First-principles data

crystal; space group; case; method; remark; result
Ca6AgIn; I4/mmm; -; r2SCAN; -; "modulus of rigidity (G) 14.3 GPa; Young's modulus E 35.8 GPa; Poisson ratio 0.25; crystallographic density D_x 2.76 g/cm^3; inverse volume compressibility 24.1 GPa; A^U 0.89"
CaO3Sn2; Pnma; sheet, thickness 1 layer; rVV10; -; cleaving energy 0.41 J/m²
HfNbPt2Si2; Pmn21; -; PBEsol; -; DOS near E_F (about ±0.4 eV) 0.454 states/eV per atom
La3O6Y; R-3; electrons; HSE06 with spin–orbit coupling; -; "Seebeck coefficient S at T = 300 K and doping concentration 1e+18 cm⁻³ -410 μV/K; Seebeck coefficient S at T = 300 K and doping concentration 1e+19 cm⁻³ -219 μV/K; Seebeck coefficient S at T = 300 K and doping concentration 1e+20 cm⁻³ -73 μV/K"
BaGaHgLiPo4; I-4; -; HSE06+D3; -; magnetization M 0.00 Bohr magnetons per atom
CFe2Ga2Y; P4/mmm; -; HISS; without LO-TO splitting; highest Γ-point phonon frequency 573 cm-1
Ca2MnO6Sb; P-1; -; r2SCAN+U; -; "electron density-of-states effective mass 2.0 m0; effective conduction band density of states (300 K) 7.2e+19 per cm³; spacing of the two lowest conduction bands in the spin channel of the CBM 0.78 eV; m_h 7.5 m0; valence-band density-of-states effective mass 9.8 m0; effective density of states in the valence band at 300 K 7.7e+20 per cm³"
CaGaMgPt; Cmc21; -; r2SCAN; -; worst-axis resistivity scaling figure of merit ρ_0 × λ 50.4 ×10⁻¹⁶ Ω m²